[PBEsol+DMFT] 2H-NbSe2 (space group P63/mmc) (remark: doubtful: a label or description may not fit the structure that was computed): mass enhancement m*/m = 1.205